Computed values

SrMgSn<sub>2</sub> in Pnma was studied in DFT-r2SCAN, where its nearest neighbours (Mg–Sn) equals 2.80 Å and its nearest neighbours (Sr–Sn) equals 3.46 Å.
K<sub>4</sub>BiNp<sub>3</sub>S<sub>8</sub> in R-3m was studied in r2SCAN+rVV10, where its nearest neighbours (Np–S) equals 2.83 Å, its nearest neighbours (Bi–S) equals 2.85 Å and its nearest neighbours (K–S) equals 3.17 Å.
Na3Sr in Immm was studied in DFT-r2SCAN, where its nearest neighbours (Na–Na) equals 3.62 Å and its nearest neighbours (Na–Sr) equals 3.86 Å.
Within r2SCAN+rVV10, RbCeCoSe3 in Cmcm is found to have a nearest neighbours (Co–Se) of 2.41 Å, a nearest neighbours (Ce–Se) of 2.90 Å and a nearest neighbours (Rb–Se) of 3.41 Å.
Within r2SCAN+rVV10, C<sub>4</sub>H<sub>10</sub>N<sub>16</sub>O<sub>8</sub> in P-1 is found to have a nearest neighbours (H–N) of 1.01 Å, a nearest neighbours (O–N) of 1.23 Å, a nearest neighbours (C–N) of 1.30 Å and a nearest neighbours (N–N) of 1.35 Å.
TiV<sub>5</sub>Mo<sub>2</sub> in I4/mmm was studied in DFT-r2SCAN, where its nearest neighbours (Ti–V) equals 2.65 Å, its nearest neighbours (V–Mo) equals 2.65 Å and its nearest neighbours (V–V) equals 2.65 Å.
Within DFT-r2SCAN, inverse Heusler Fe<sub>2</sub>CoSi in F-43m is found to have a nearest neighbours (Co–Si) of 2.41 Å, a nearest neighbours (Fe–Co) of 2.41 Å and a nearest neighbours (Fe–Fe) of 2.41 Å.
Within DFT-r2SCAN, Rb3Cu5O4 in P21/c is found to have a nearest neighbours (Cu–O) of 1.80 Å and a nearest neighbours (Rb–O) of 2.77 Å.
Within DFT-r2SCAN, Sr3In2Si4 in C2/m is found to have a nearest neighbours (Si–Si) of 2.51 Å, a nearest neighbours (In–Si) of 2.63 Å and a nearest neighbours (Sr–Si) of 3.06 Å.
Y3PdCu2 in P4/mmm was studied in DFT-r2SCAN, where its nearest neighbours (Y–Cu) equals 3.00 Å and its nearest neighbours (Y–Pd) equals 3.02 Å.
Within DFT-r2SCAN, In<sub>4</sub>Sn<sub>3</sub>O<sub>12</sub> in P-1 is found to have a nearest neighbours (Sn–O) of 2.02 Å and a nearest neighbours (In–O) of 2.08 Å.
Ba3Ta2VO9 in P-3m1 was studied in r2SCAN+U, where its nearest neighbours (Ta–O) equals 1.93 Å, its nearest neighbours (V–O) equals 2.13 Å and its nearest neighbours (Ba–O) equals 2.88 Å.
Within DFT-r2SCAN, Am<sub>3</sub>SbO<sub>3</sub> in C2/m is found to have a nearest neighbours (Am–O) of 2.24 Å and a nearest neighbours (Am–Sb) of 3.29 Å.
SnGe<sub>2</sub>Se<sub>3</sub> in P3m1 was studied in r2SCAN+rVV10, where its nearest neighbours (Ge–Se) equals 2.67 Å and its nearest neighbours (Sn–Se) equals 2.80 Å.
Eu<sub>4</sub>AmO(BO<sub>3</sub>)<sub>3</sub> in Cm was studied in DFT-r2SCAN, where its nearest neighbours (B–O) equals 1.38 Å, its nearest neighbours (Am–O) equals 2.35 Å and its nearest neighbours (Eu–O) equals 2.36 Å.
Within DFT-r2SCAN, Co3In2S2 in R-3m is found to have a nearest neighbours (Co–S) of 2.16 Å and a nearest neighbours (Co–In) of 2.65 Å.